| crystal | symmetry | theory | result |
|---|---|---|---|
| SrPtTe | Cmcm | HSE | cell volume V (Z = 4) 317.1 Å³ |
| GaAl2B2N5 | R3m | GGA-PBEsol | cell volume V (hexagonal axes, Z = 3) 264.5 Å³ |
| rock-salt SnTe | Fm-3m | vdW-DF-cx | unit cell volume (8 atoms) 251.4 Å³ |
| LiReO4 | I41/a | r²SCAN | unit cell volume 302.9 Å³; number of formula units Z 4 |
| PbZr3N2 | P-6m2 | r²SCAN | cell volume V 191.6 Å³; number of atoms in the cell 12 |
| NaMn4O8 | C2/m | r²SCAN | unit-cell volume (26 atoms) 322.7 Å³; volume per atom 12.41 Å³ |
| Ba2S3 | I41md | HSE | volume of the conventional unit cell (20 atoms) 582.4 Å³ |
| Mg2Zn3O5 | I4/mmm | r²SCAN+D3(BJ)-ATM | conventional cell volume 189.8 Å³; number of formula units Z 2; volume per atom 9.488 Å³ |
| In2GaP3 | I-4m2 | GGA-PBEsol | cell volume V (Z = 2) 282.5 Å³ |
| Mn2GaO6 | P42/mnm | r²SCAN | unit cell volume (18 atoms) 169.4 Å³ |
| Ra2MnReO6 | Fm-3m | r²SCAN | volume of the unit cell (Z = 4) 568.0 Å³ |
| Cu2ScAlO4 | P312 | r²SCAN | unit cell volume (Z = 3) 270.5 Å³; volume per atom 11.27 Å³ |
| Pb2SeBr2 | Pnma | r²SCAN+rVV10 | volume of the unit cell 607.4 Å³; number of formula units Z 4 |
| Au2P2Se3S | P1 | rVV10 | unit cell volume 192.7 Å³; number of atoms in the cell 8 |
| Na2Cu2Si4O11 | P-1 | r²SCAN | volume of the unit cell (Z = 1) 262.6 Å³ |
| In4SnC2S | P-6m2 | PET-MAD-S 1.6 (machine-learned potential) | cell volume V (Z = 1) 147.7 Å³ |